First-principles data

La₃GaP₄ [P3m1, No. 156]
functional: r2SCAN+rVV10
net moment: 0.07 μB/formula unit

NiIrPt [P3̄m1, No. 164]
functional: LDA
total magnetic moment: 0.00 μB per formula unit

CoCu₃ [R3̄m, No. 166]
functional: GGA-PBEsol
remark: other calculations of this phase find no net moment
net moment: 1.51 μB/formula unit

NiNb₃N₄ [Immm, No. 71]
functional: r²SCAN
magnetic moment: 0.00 μB/formula unit

EuRu₄Sb₁₂ [Im3̄, No. 204]
functional: r²SCAN
magnetic moment per formula unit: 6.40 μB

Fe5Rh3 [Im-3m]
functional: r²SCAN
net moment: 18.47 μB per formula unit

C15 ScNi₂
functional: r²SCAN
total spin moment: 0.00 μB/formula unit

PbTb₄Te₃ [Pm3̄m, No. 221]
functional: r2SCAN+rVV10
remark: 4f moments left out
total magnetic moment: 0.00 μB/formula unit